Computed values

TaRuP [Pnma]
functional: HSE06 + spin-orbit coupling
undoped conductivity over relaxation time (a, 300 K): 99 ×10¹⁸ per Ω m s
undoped conductivity over relaxation time (a, 600 K): 99 ×10¹⁸ per Ω m s
undoped conductivity over relaxation time (a, 900 K): 98 ×10¹⁸ per Ω m s
undoped conductivity over relaxation time (b, 300 K): 100 ×10¹⁸ per Ω m s
undoped conductivity over relaxation time (b, 600 K): 100 ×10¹⁸ per Ω m s
undoped conductivity over relaxation time (b, 900 K): 110 ×10¹⁸ per Ω m s

rhombohedral ScWN3 [R3c, No. 161]
functional: r2SCAN + spin-orbit coupling
undoped conductivity over relaxation time (a, 900 K): 0.00094 ×10¹⁸ per Ω m s
undoped conductivity over relaxation time (c, 900 K): 0.00059 ×10¹⁸ per Ω m s

orthorhombic CaSnSeS [Pmm2, No. 25]
functional: r2SCAN + spin-orbit coupling
remark: The undoped crystal's own electrons and holes change the coefficient by 10 μV/K or more up to 10¹⁸ per cm³ at 300 K, up to 10¹⁹ at 600 K and up to 10¹⁹ at 900 K, and the second set's often at heavier doping and lower temperature too. Those values hang on the gap, and on giving electrons and holes the same relaxation time. r2SCAN usually makes a gap too narrow. HSE06 gives these bands a gap of 0.13 eV
undoped conductivity over relaxation time (c, 300 K): 0.42 ×10¹⁸ per Ω m s
undoped conductivity over relaxation time (c, 600 K): 1.3 ×10¹⁸ per Ω m s
undoped conductivity over relaxation time (c, 900 K): 2.7 ×10¹⁸ per Ω m s

tetragonal NbO2 [I41/a, No. 88]
functional: HSE06 + spin-orbit coupling
undoped conductivity over relaxation time (a, 900 K): 0.0090 ×10¹⁸ per Ω m s
undoped conductivity over relaxation time (c, 900 K): 0.0065 ×10¹⁸ per Ω m s